Computed values

According to r2SCAN meta-GGA, orthorhombic Sc-Mg compound Sc5Mg3 in No. 65 has an electrons per atom (filled shells, Sc 3d) of 2.0 and a band centre from the Fermi level (filled shells, Sc 3d) of -0.90 eV.
According to r2SCAN meta-GGA, trigonal La-Y-Al compound LaY3Al8 in No. 156 has an electrons per atom (filled shells, La 5d) of 2.5, a band centre from the Fermi level (filled shells, La 5d) of -2.00 eV, an electrons per atom (filled shells, La 4f) of 0.2, a band centre from the Fermi level (filled shells, La 4f) of -1.31 eV, an electrons per atom (filled shells, Y 4d) of 2.2 and a band centre from the Fermi level (filled shells, Y 4d) of -1.81 eV.
At the r²SCAN+rVV10 level, C8H14Cl5InN6O3 in P-1 shows an electrons per atom (filled shells, In 5s) of 0.8, a band centre from the valence band top (filled shells, In 5s) of -6.38 eV, an electrons per atom (filled shells, In 5p) of 0.8, a band centre from the valence band top (filled shells, In 5p) of -2.74 eV, an electrons per atom (filled shells, C 2p) of 2.3 and a band centre from the valence band top (filled shells, C 2p) of -5.64 eV.
At the r2SCAN meta-GGA level, rhombohedral copper chromium titanium sulfide Cu2CrTi3S8 in No. 166 shows an electrons per atom (filled shells, S 3p) of 4.7 and a band centre from the Fermi level (filled shells, S 3p) of -4.09 eV.
At the r2SCAN meta-GGA level, rhombohedral Ba-Mg-Al compound Ba2Mg16Al in No. 160 shows an electrons per atom (filled shells, Ba 5p) of 6.0, a band centre from the Fermi level (filled shells, Ba 5p) of -13.72 eV, an electrons per atom (filled shells, Al 3p) of 3.6 and a band centre from the Fermi level (filled shells, Al 3p) of -1.99 eV.
At the r²SCAN+rVV10 level, monoclinic C20H15NS in No. 4 shows an electrons per atom (filled shells, S 3p) of 3.8 and a band centre from the valence band top (filled shells, S 3p) of -3.82 eV.
At the r²SCAN+rVV10 level, triclinic C7H12NO5P in No. 2 shows an electrons per atom (filled shells, C 2p) of 2.8, a band centre from the valence band top (filled shells, C 2p) of -4.79 eV, an electrons per atom (filled shells, H 1s) of 0.6, a band centre from the valence band top (filled shells, H 1s) of -6.33 eV, an electrons per atom (filled shells, P 3p) of 1.1 and a band centre from the valence band top (filled shells, P 3p) of -6.24 eV.
At the r2SCAN meta-GGA level, triclinic bismuth tantalum oxide Bi4Ta2O11 in No. 2 shows an electrons per atom (filled shells, O 2p) of 5.0 and a band centre from the valence band top (filled shells, O 2p) of -2.69 eV.